Calculated properties

1. Se2Sr (space group C2/c): DFT (PBEsol) unit cell volume (Z = 4) 336.7 Å³, volume per atom 28.06 Å³
2. ordered PbSe0.75S0.25 (space group Pm-3m): DFT-LDA cell volume 214.5 Å³, number of atoms in the cell 8
3. CuMnO4Zn (space group Imma): r2SCAN+U cell volume (Z = 4) 287.8 Å³, volume per atom 10.28 Å³
4. IrPt (space group R-3m): MACE-MPA-0 (machine-learned potential) unit cell volume (hexagonal axes, 6 atoms) 89.51 Å³
5. Bi2CeK3Te6 (space group C2/m): r2SCAN+rVV10 unit cell volume 885.1 Å³, number of formula units Z 2, volume per atom 36.88 Å³
6. CuMn (space group P4/nmm): r2SCAN+rVV10 cell volume 102.2 Å³, number of formula units Z 4
7. Mn6AgZnN2 (space group P4/mmm): MACE-MPA-0 (machine-learned potential) cell volume V (10 atoms) 117.3 Å³
8. In3KS4 (space group R-3m): DFT (r2SCAN) volume of the unit cell (hexagonal axes, 24 atoms) 572.4 Å³